Simulation summary

## Ca2RhF8 in C2/m
GGA-PBEsol results
cell volume (Z = 2): 293.5 Å³
volume per atom: 13.34 Å³

## NaI3O8 in P-4
r²SCAN results
cell volume (24 atoms): 383.0 Å³
volume per atom: 15.96 Å³

## BaMgSe2O6 in R-3
r2SCAN+D3(BJ) results
cell volume (hexagonal axes, Z = 3): 439.8 Å³
volume per atom: 14.66 Å³

## RuNiAl2 in P4/mmm
LAK results
cell volume: 51.78 Å³
number of formula units Z: 1

## Ti2VAl in Cmcm
r²SCAN results
cell volume: 257.1 Å³
number of formula units Z: 4

## Sn2Si2SO7 in Cm
SCAN results
cell volume: 306.3 Å³
number of atoms in the cell: 24

## matlockite-type SrClF in P4/nmm
BEEF-vdW results
cell volume: 126.1 Å³
number of formula units Z: 2
volume per atom: 21.02 Å³

## CaZnV2O7 in C2
r²SCAN results
cell volume: 288.9 Å³
number of atoms in the cell: 22
volume per atom: 13.13 Å³